We ran DFT (r2SCAN) on Heusler Ni2HfGa and found that its cohesive energy is 5.18 eV per atom.